Simulation summary

HSEsol run on Ag2O3 [Fdd2] finished: calculated band gap = 1.94 eV
WC run on As₂CaLi₂ [P-3m1], lattice fixed to that of CaCu₂As₂ finished: density of states within about 0.2 eV of the Fermi level = 0.752 states/eV per atom
r²SCAN+rVV10 run on MnS₄Ti [P2/m] finished: mean electron effective mass = 0.92 m_e
DFT (r2SCAN) run on Ru₃W [Pm-3m], (110) face, terminated by half a plane of Ru, with WRu beneath finished: tensile surface stress averaged over directions = 1.8 N/m
r²SCAN+rVV10 run on Ag₂BaHfS₄ [I222] finished: bulk over shear modulus = 2.99, longitudinal sound speed = 3.34 km/s, transverse sound speed = 1.60 km/s, mean sound speed = 1.80 km/s, Debye temperature = 185 K, minimum lattice thermal conductivity = 0.43 W/(m K)
r²SCAN+rVV10 run on AtFRa [P4/nmm] finished: energy above hull = 0.0 meV/atom, density = 7.86 g/cm³, formation energy with spin-orbit coupling = -2.954 eV/atom
r²SCAN+rVV10 run on ZrSe₃(001) (P2₁/m) with a Pd₅B₂(100) (C2/c) overlayer finished: shortest distance across = 2.46 Å, interface dipole = -0.76 eV
r²SCAN+U run on AlF₆NiPd [C2/c] finished: mean electron effective mass = 9.80 m_e
GW (G0W0 from r²SCAN) run on O₈P₂SrZr [P-1] finished: calculated band gap = 7.46 eV
DFT (r2SCAN) run on Al₄CuInO₈ [R3m] (remark: doubtful) finished: hole mass (harmonic mean over directions) = 5.497 m_e
DFT (r2SCAN) run on Mg₂Si₀.₂₅₇Sn₀.₇₄₃ [Fm-3m], randomly substituted solid solution finished: mixing energy = 11.3 meV/atom, interaction parameter = 0.177 eV per shared site, density = 3.25 g/cm³, volume above Vegard's law = 0.2 %
hybrid DFT (HSE06) run on La₂Mn₂O₃Te₂ [Immm] finished: net magnetic moment = 0.00 μB/atom
DFT (r2SCAN) run on RbCa2Cl5 [Immm], at 1.5 GPa (remark: without LO-TO splitting) finished: highest zone-center phonon frequency = 277 cm-1
DFT (r2SCAN) run on CeGePd₂Si [I4mm] finished: volume = 18.4 Å³/atom
rVV10 run on Br₃Co [C2/m] finished: lowest optical phonon at the zone centre (negative if imaginary) = 75.40 cm⁻¹
r²SCAN+rVV10 run on As₂La₄SSi [P2/m] finished: unscreened plasma energy of free electrons = 1.58 eV, least unscreened plasma energy over polarisations = 1.37 eV, lowest plasmon = 12.46 eV, sunlight absorbed by an opaque piece = 65 %, daylight through a 10 nm film = 51 %, width of hyperbolic range = 0.00 eV